With r2SCAN meta-GGA, we obtain for ZrTiNb2Si8 (zirconium titanium niobium silicide) [C222, #21] a unit cell volume of 357.3 Å³ and a number of atoms in the cell of 24.